Simulation summary

At the DFT code (r2SCAN) level, K-doped SnS (10^19.25 cm⁻³) grown at 250 °C with an anion share of 1 (remark: in holes, at the solubility limit) shows a log10 of the doping limit per cm³ of 19.22.
According to VASP (PBEsol), ZnTe, doped with 10^15.87 cm⁻³ Li, grown at 1000 °C with anion share 0.45 (remark: in holes, at the solubility limit) has a log10 of the doping limit per cm³ of 19.98.